Computed values

orthorhombic GeMoNbSi in Pmm2 was studied in PBEsol, where its volume equals 15.6 Å³ per atom.

Within SevenNet-l3i5 (machine-learned potential), LuCo in P21/m (remark: doubtful: it relaxed to a cell whose proportions differ from the given one's by over 8%) is found to have a highest zone-centre vibration of the computed cell of 183.7 cm⁻¹.

Within r²SCAN shifted to the HSE06 gap, monoclinic Ga2Na2S2Se in C2/m is found to have a refractive index at 589 nm (at 36° from c) of 2.40, a refractive index at 589 nm (at 51° from a) of 2.47 and a refractive index at 589 nm (along b) of 2.47.

hexagonal Al3C6Hf4 in P63/mmc was studied in r2SCAN, where its nearest neighbours (Al–C) equals 1.91 Å and its nearest neighbours (Hf–C) equals 2.26 Å.

Within r²SCAN+rVV10, monoclinic KLiPbS2 in C2/m is found to have a mean Bader basin volume (K) of 21.8 Å³, a mean Bader basin volume (Li) of 3.4 Å³, a mean Bader basin volume (Pb) of 32.8 Å³ and a mean Bader basin volume (S) of 36.0 Å³.

orthorhombic AsGeSbZn in I212121 was studied in PBEsol, where its density equals 5.506 g/cm³, its mean distance to the nearest neighbour equals 2.504 Å, its lattice constant a equals 5.856 Å, its lattice constant b equals 5.896 Å, its lattice constant c equals 11.69 Å and its mean distance from As to its 4 nearest neighbours equals 2.477 Å.

Within HSE06+D3, NH6AsO4 in I-42d is found to have a calculated band gap of 6.43 eV.

Within r2SCAN, a (100)-oriented surface of tetragonal CaCuLiS4Si in I-4 is found to have a surface energy of 0.45 J/m².

Within r²SCAN+rVV10 shifted to the HSE06 gap, triclinic C11H12N4O3S in P-1 is found to have an onset of direct absorption at 1 per μm of 3.66 eV, a calculated onset above band gap of 0.14 eV, an onset of direct absorption at 10 per μm of 3.79 eV, a direct absorption at 589 nm of 0.00 per μm and an efficiency of an ideal solar cell 0.5 μm thick by direct absorption of 0.7 %.

Within r²SCAN+rVV10, R-3c NdAlO3(11-20) on F-43m InP(110) is found to have a work of separation of 0.870 J/m², a shortest distance across of 2.17 Å and an interface dipole of -0.145 eV.

Ag6InO8Cl in Fm-3m was studied in r2SCAN, where its absorption of a small sphere in water (400 to 700 nm) equals 16 μm²/μm³ and its absorption of a small sphere in water (700 to 1350 nm) equals 14 μm²/μm³.

trigonal AgMo2O8Sc in P-3m1 was studied in r²SCAN shifted to the HSE06 gap, where its onset of direct absorption at 1 per μm equals 4.50 eV, its calculated onset above band gap equals 0.04 eV, its onset of direct absorption at 10 per μm equals 4.68 eV, its direct absorption at 589 nm equals 0.00 per μm and its efficiency of an ideal solar cell 0.5 μm thick by direct absorption equals 0.0 %.

monoclinic BaGe3O10Sc2 in P21/m was studied in r2SCAN, where its hydrostatic bulk modulus equals 88.8 GPa.

tetragonal MgPd5Zr4 in P4/mmm was studied in r2SCAN (remark: metallic, and in good metals electrons carry most of the heat), where its bulk over shear modulus equals 7.39, its longitudinal sound speed equals 4.17 km/s, its transverse sound speed equals 1.41 km/s, its mean sound speed equals 1.60 km/s, its Debye temperature equals 182 K and its minimum lattice thermal conductivity equals 0.56 W/(m K).

Within r²SCAN + spin-orbit coupling, holes in monoclinic As3O9Sc in Cc (remark: The holes are so heavy that they may hop rather than move in bands, which the calculation assumes) is found to have a Seebeck coefficient at 600 K (doping 1e+18 per cm³) of 768 μV/K, a Seebeck coefficient at 600 K (doping 1e+19 per cm³) of 570 μV/K, a Seebeck coefficient at 600 K (doping 1e+20 per cm³) of 371 μV/K and a Seebeck coefficient at 600 K (doping 1e+21 per cm³) of 168 μV/K.

A (001)-oriented surface of orthorhombic Ba4OP2 in Cmce (terminated by half a layer of Ba, with Ba beneath) was studied in r²SCAN+rVV10, where its calculated gap at face equals 1.09 eV.